{"formula": "Rh4SrP3", "sg": "P4/mmm, tetragonal", "xc": "PBEsol+DMFT", "electronic specific heat coefficient [mJ/(mol K²)]": 6.336}
{"formula": "NbTa2", "sg": "I4/mmm, tetragonal", "xc": "PBEsol+DMFT", "electronic specific heat coefficient [mJ/(mol K²)]": 9.795}
{"formula": "MoTiSe2Te2", "sg": "P-6m2, hexagonal", "xc": "PBEsol+DMFT", "electronic specific heat coefficient [mJ/(mol K²)]": 5.202}
{"formula": "WRuCoNi", "sg": "Pmmm", "case": "+2% biaxial strain in the (001) plane", "xc": "PBEsol+DMFT", "electronic specific heat coefficient [mJ/(mol K²)]": 17.316}
{"formula": "Al4PtRu3", "sg": "Pmmm, orthorhombic", "xc": "PBEsol+DMFT", "electronic specific heat coefficient [mJ/(mol K²)]": 9.896}
{"formula": "Al3VZr2", "sg": "R-3m, rhombohedral", "case": "+1.2% [0001] uniaxial strain", "xc": "PBEsol+DMFT", "electronic specific heat coefficient [mJ/(mol K²)]": 26.340}
{"formula": "ordered Ta0.5Nb0.5Zn", "sg": "P4mm, tetragonal", "xc": "PBEsol+DMFT", "electronic specific heat coefficient [mJ/(mol K²)]": 5.052}
{"formula": "Mo8Al", "sg": "I4/mmm, tetragonal", "xc": "PBEsol+DMFT", "electronic specific heat coefficient [mJ/(mol K²)]": 11.961}
{"formula": "PtMo", "sg": "Pmma, orthorhombic", "xc": "PBEsol+DMFT", "electronic specific heat coefficient [mJ/(mol K²)]": 4.048}
{"formula": "Ga3CoTi2(10-10) surface", "sg": "P63/mmc, hexagonal", "case": "8.7 Å slab", "xc": "PBEsol+DMFT", "electronic specific heat coefficient [mJ/(mol K²)]": 22.188}
{"formula": "NiPt", "sg": "R-3m, rhombohedral", "xc": "PBEsol+DMFT", "electronic specific heat coefficient [mJ/(mol K²)]": 24.22, "experiment": "Pt0.5Ni0.5 (alloy, disordered fcc, Fm-3m): Sommerfeld coefficient = 12.81 mJ/(mol K²) (polycrystal, disordered, low-temperature specific heat)"}
{"formula": "Ti2Co3Al", "sg": "Cmmm", "xc": "PBEsol+DMFT", "electronic specific heat coefficient [mJ/(mol K²)]": 28.320}
{"formula": "NiFeZr5Hf", "sg": "Fmm2, orthorhombic", "xc": "PBEsol+DMFT", "electronic specific heat coefficient [mJ/(mol K²)]": 26.440}
{"formula": "Ti3Te2Se", "sg": "R32, rhombohedral", "case": "at the lattice parameters of Zr3Te2Se", "xc": "PBEsol+DMFT", "electronic specific heat coefficient [mJ/(mol K²)]": 3.546}
{"formula": "Rh2TbB2C(1 0 0) surface", "sg": "I4/mmm, tetragonal", "case": "3.8 Å slab", "xc": "PBEsol+DMFT", "electronic specific heat coefficient [mJ/(mol K²)]": 5.202}
{"formula": "Cu2SO", "sg": "Fmmm", "xc": "PBEsol+DMFT", "electronic specific heat coefficient [mJ/(mol K²)]": 3.468}
{"formula": "RuIr3", "sg": "Fmmm, orthorhombic", "xc": "PBEsol+DMFT", "electronic specific heat coefficient [mJ/(mol K²)]": 9.244}
{"formula": "Nb2TaB6", "sg": "R-3m, rhombohedral", "xc": "PBEsol+DMFT", "electronic specific heat coefficient [mJ/(mol K²)]": 7.767}
{"formula": "Pt3Co2Rh2Ir", "sg": "Fmmm, orthorhombic", "case": "at the lattice parameters of IrRh2Co2Ni3", "xc": "PBEsol+DMFT", "electronic specific heat coefficient [mJ/(mol K²)]": 42.920}
{"formula": "NiCaSb2", "sg": "P4/nmm, tetragonal", "xc": "PBEsol+DMFT", "electronic specific heat coefficient [mJ/(mol K²)]": 5.352}
{"formula": "Rh2Co", "sg": "C2/m", "case": "-1.5% uniaxial strain along [010]", "xc": "PBEsol+DMFT", "electronic specific heat coefficient [mJ/(mol K²)]": 26.298}
{"formula": "Al5Ni2Ta", "sg": "I4/mmm, tetragonal", "xc": "PBEsol+DMFT", "electronic specific heat coefficient [mJ/(mol K²)]": 5.128}
{"formula": "ScRhAu2", "sg": "I-4m2", "case": "(100) surface, 8.1 Å film", "xc": "PBEsol+DMFT", "electronic specific heat coefficient [mJ/(mol K²)]": 3.628}
{"formula": "Ni2CoCr", "sg": "P4/mmm, tetragonal", "xc": "PBEsol+DMFT", "electronic specific heat coefficient [mJ/(mol K²)]": 55.84}